Q: What does MACE-MPA-0 (machine-learned potential) give for scheelite-type NaO4I [I41/a]?
A: The volume of the conventional unit cell is 383.5 Å³, the number of formula units Z is 4 and the volume per atom is 15.98 Å³.

Q: What does PBEsol give for tetragonal MnPt4Fe5 [P4/m]?
A: The volume of the conventional unit cell (Z = 1) is 132.1 Å³.

Task: estimate the r²SCAN result for PmUSn3 [C2/m].
Answer: volume of the conventional unit cell (20 atoms) 560.2 Å³ and volume per atom 28.01 Å³

Task: estimate the PBE result for In2B3Al3N8 [Pm].
Answer: volume of the conventional unit cell 160.1 Å³, number of atoms in the cell 16 and volume per atom 10.00 Å³

Task: estimate the r2SCANh result for triclinic PbY8In7O24 [P-1].
Answer: volume of the conventional unit cell 1047 Å³, number of atoms in the cell 80 and volume per atom 13.09 Å³

Q: What does r2SCAN+rVV10 give for monoclinic C10H20Br2GeS4 [P2/c]?
A: The volume of the conventional unit cell is 829.5 Å³ and the number of atoms in the cell is 74.

Q: What does SOGGA11 give for V5Pd [Cmmm]?
A: The volume of the conventional unit cell (Z = 2) is 171.6 Å³.

Task: estimate the r²SCAN result for orthorhombic Ta4IrRhCo2 [Amm2].
Answer: volume of the conventional unit cell 241.8 Å³ and number of atoms in the cell 16

Task: estimate the HSE06+D3(BJ) result for monoclinic C2H6Se6 [P21/c].
Answer: volume of the conventional unit cell (Z = 2) 504.0 Å³ and volume per atom 18.00 Å³

Task: estimate the PET-MAD-S 1.6 (machine-learned potential) result for monoclinic AlBN2 [Cm].
Answer: volume of the conventional unit cell 219.0 Å³, number of atoms in the cell 24 and volume per atom 9.126 Å³

Task: estimate the r²SCAN result for rhombohedral CsKLiBi [R3m] (remark: doubtful: two programs disagree under PBEsol).
Answer: volume of the conventional unit cell (hexagonal axes, 12 atoms) 524.3 Å³

Q: What does r²SCAN give for MgIn4SnTe4I3Br [P3m1]?
A: The volume of the conventional unit cell (14 atoms) is 526.5 Å³.

Q: What does r²SCAN give for monoclinic La4S4TeSe [C2/m]?
A: The volume of the conventional unit cell (20 atoms) is 696.2 Å³.

Task: estimate the r²SCAN result for U2ScB6C3 [P6/mmm].
Answer: volume of the conventional unit cell 126.6 Å³ and number of atoms in the cell 12

Q: What does optB88-vdW give for chalcocyanite (copper sulfate)?
A: The volume of the conventional unit cell (24 atoms) is 277.2 Å³.

Task: estimate the r²SCAN result for tetragonal Cu2ZnSiSe4 (copper zinc silicon selenide) [P-42m].
Answer: volume of the conventional unit cell 168.9 Å³ and number of formula units Z 1